With HSE, we obtain for HfAl₁₀Tl₈Cs₂Ge₉O₄₀ (space group P4̄) a conventional cell volume of 1343 Å³ and a number of formula units Z of 1.
With HSE12s, we obtain for the Ca-Sc-Rh compound CaSc₂Rh₃ (space group P4/mmm) a volume of the unit cell (Z = 1) of 105.0 Å³.
With vdW-DF-cx, we obtain for the calcium rhodium phosphide CaRh₂P₂ (space group I4/mmm) a volume of the conventional unit cell (Z = 2) of 156.7 Å³.
With HSE, we obtain for Pb2AlTaO6 (space group P4/mmm) a conventional cell volume of 121.9 Å³ and a number of atoms in the cell of 10.
Calculations on Al2PAs (space group Pmn21) with PET-OMat-S (machine-learned potential) yield a cell volume V of 177.1 Å³ and a number of atoms in the cell of 8.
Calculations on CaScSb (space group I4/mmm) with r²SCAN yield a cell volume V (12 atoms) of 331.9 Å³.
With PW91, we obtain for the hafnium molybdenum nitride HfMoN (space group P3m1) a unit cell volume (Z = 1) of 41.55 Å³.
Calculations on the tantalum tungsten boride TaWB (space group P4/mbm) with r²SCAN yield a volume of the conventional unit cell (12 atoms) of 154.9 Å³.